1. CeCr$_4$Cu$_3$O$_{12}$ in Im$\bar{3}$, no. 204: HSE06 size of the largest magnetic moment inside any chromium atomic sphere 2.32 μ_B, size of the largest magnetic moment inside any copper atomic sphere 0.72 μ_B
2. B$_2$Ce$_3$N$_4$ in Immm, no. 71: HSE06 size of the largest magnetic moment inside any cerium atomic sphere 0.94 μ_B
3. Cl$_5$KTl$_2$V in Immm, no. 71: HSE06 size of the largest magnetic moment inside any vanadium atomic sphere 2.43 μ_B
4. BO$_3$Rb$_2$ in P6$_3$/mmc, no. 194: HSE06 size of the largest magnetic moment inside any oxygen atomic sphere 0.23 μ_B
5. CsUVBr6 in P312: HSE06 size of the largest magnetic moment inside any uranium atomic sphere 2.78 μ_B, size of the largest magnetic moment inside any vanadium atomic sphere 2.60 μ_B
6. Cl$_4$I$_2$MnRb$_2$ in I4/mmm, no. 139: HSE06 size of the largest magnetic moment inside any manganese atomic sphere 3.60 μ_B, size of the largest magnetic moment inside any iodine atomic sphere 0.24 μ_B
7. Ca$_5$Cl$_{12}$Mn in C2/m, no. 12: HSE06 size of the largest magnetic moment inside any manganese atomic sphere 4.54 μ_B
8. Sc$_6$SiTe$_5$ in C2/m, no. 12: HSE06 size of the largest magnetic moment inside any scandium atomic sphere 0.18 μ_B
9. B$_{12}$H$_{12}$Th in Cc, no. 9: HSE06 size of the largest magnetic moment inside any thorium atomic sphere 0.47 μ_B
10. Cu$_3$O$_8$Pb$_2$SmSr$_2$ in P4/mmm, no. 123: HSE06 (remark: 4f moments left out) size of the largest magnetic moment inside any copper atomic sphere 0.68 μ_B
11. C$_2$MgO$_6$Rb in C2/c, no. 15: HSE06 size of the largest magnetic moment inside any oxygen atomic sphere 0.13 μ_B
12. GeO$_8$PaV$_2$ in Cmm2, no. 35: HSE06 size of the largest magnetic moment inside any vanadium atomic sphere 1.48 μ_B
13. InMg$_2$MoO$_6$ in P1, no. 1: HSE06 size of the largest magnetic moment inside any molybdenum atomic sphere 0.49 μ_B
14. Cr$_2$FeO$_8$Sr in C2/m, no. 12: HSE06 size of the largest magnetic moment inside any iron atomic sphere 3.45 μ_B
15. Cl$_2$H$_2$Mn in C2/m, no. 12: HSE06 size of the largest magnetic moment inside any manganese atomic sphere 4.51 μ_B